Ca4Cu3Ge (Pmm2, no. 25) | r2SCAN | states at the Fermi level per eV per atom of its element (Ca 3d): 0.46 | states at the Fermi level per eV per atom of its element (Cu 3d): 0.064 | states at the Fermi level per eV per atom of its element (Ge 4s): 0.019 | states at the Fermi level per eV per atom of its element (Ge 4p): 0.42
GaSe (P-6m2), (0001) surface, ending in Se over Ga, from the bulk band edges | r2SCAN+rVV10 | surface electron affinity: 3.85 eV [lab value: GaSe (phase not stated): surface electron affinity 3.35 eV]
CrTi2NbN4 (C2/m, no. 12) | BLYP | density of states within about 0.2 eV of the Fermi level: 0.590 states/eV per atom | spin polarisation near the Fermi level: 12.57 % | largest spin moment on one atom: 1.448 μB
Cr2P5O16 (P2/c, no. 13) | r2SCAN | energy above hull: 1 meV/atom | cohesive energy: 5.33 eV/atom | density: 2.77 g/cm³
PdCrTiO6 (P42nm, no. 102) | r2SCAN shifted to the HSE06 gap | refractive index at long wavelengths: 2.98 | electronic permittivity: 8.85 | refractive index at 589 nm: 3.37 | birefringence at long wavelengths: 0.188 | birefringence at 589 nm: 0.501 | onset of direct absorption at 1 per μm: 1.96 eV
HfZrRhIr (F-43m) | r2SCAN | permittivity at 633 nm (ε1): -3.9 | permittivity at 633 nm (ε2): 6.9
Mn2AlZn (P4/mmm) | OFR2 | calculated band gap: 0.00 eV
a-FeCoAlZr (atomic ratio Fe:Co:Al:Zr = 45:28:15:12) | r2SCAN (remark: a learned potential made the glass) | harmonic heat capacity (500 K): 0.426 J/(g K) | harmonic heat capacity (600 K): 0.431 J/(g K)
K2GeAs2 (Ibam, no. 72), Se dopant on an As site, at the defect's most favorable μ limit | r2SCAN+rVV10 with HSE06 band edges | formation energy with Fermi level in mid gap: 1.15 eV
LaBiSc2O6 (Pmc21, no. 26), Zr dopant on a Sc site | the study of a defect in HSE06 (with r2SCAN's lattice and size correction) | defect's donor level by HSE06, below the conduction-band bottom: 1.12 eV | defect's acceptor level by HSE06, above the valence-band top: 3.36 eV | defect's deepest level by HSE06, from the nearer band edge: 1.12 eV
Sr3Si2P4 (C2/c, no. 15) | r2SCAN+rVV10 | energy above hull: 0.0 meV/atom | cohesive energy: 4.34 eV/atom | density: 3.29 g/cm³
C7H5FO2 (P21/c, no. 14) | r2SCAN+rVV10 | hole mass (along b): 2.1 m_e | hole mass (at 2° from a): 10 m_e
Li2B2Se5 (C2/c, no. 15), n-type conduction | r2SCAN + spin-orbit coupling | Seebeck coefficient at 300 K (doping 1e+18 per cm³): -488 μV/K | Seebeck coefficient at 300 K (doping 1e+19 per cm³): -292 μV/K | Seebeck coefficient at 300 K (doping 1e+20 per cm³): -118 μV/K
MgLiP (P4/nmm) | HSE12 (remark: without LO-TO splitting) | highest zone-center phonon frequency: 465 cm⁻¹
Fe3NiPt2 (C2/m, no. 12) | r2SCAN | sizes of spin moments (with spin-orbit coupling, Fe): 3.14 μB | sizes of spin moments (with spin-orbit coupling, Ni): 0.85 μB | sizes of spin moments (with spin-orbit coupling, Pt): 0.36 μB | net spin moment (with spin-orbit coupling): 10.50 μB per formula unit
film of tetragonal Ti3Ge(100) on ferroelectric orthorhombic HfO2(100) | r2SCAN+rVV10 | shortest distance across: 2.01 Å | interface dipole: -0.72 eV